First-principles data

crystal & space group & functional & result \\
\hline
CrPaAsO$_6$ & P$\bar{3}$1c & r2SCAN+U & n(Cr 3d) per atom summed over filled states 4.1; occupied Cr 3d band centre relative to E$_F$ -3.32 eV; n(Pa 6d) per atom summed over filled states 1.5; occupied Pa 6d band centre relative to E$_F$ -5.08 eV; n(Pa 5f) per atom summed over filled states 1.5; occupied Pa 5f band centre relative to E$_F$ -3.38 eV \\
CuFe2(PO4)3 & C2/c & r2SCAN+U & n(Cu 3d) per atom summed over filled states 9.1; occupied Cu 3d band centre relative to E$_F$ -3.54 eV; n(Fe 3d) per atom summed over filled states 5.6; occupied Fe 3d band centre relative to E$_F$ -5.80 eV; n(P 3p) per atom summed over filled states 1.0; occupied P 3p band centre relative to E$_F$ -5.14 eV \\